[r²SCAN+U] Sr₃FeMoO₇ (I4mm): unit cell volume = 323.8 Å³, number of atoms in the cell = 24
[PET-OMAD-S (machine-learned potential)] zinc-blende Si₀.₅Ge₀.₅: unit cell volume = 169.7 Å³, number of atoms in the cell = 8, volume per atom = 21.21 Å³
[r2SCAN] ScWN₃ (C2/m): volume of the conventional unit cell = 259.7 Å³, number of formula units Z = 4
[PBE] tetragonal tungstia (P4/nmm): unit cell volume (8 atoms) = 112.7 Å³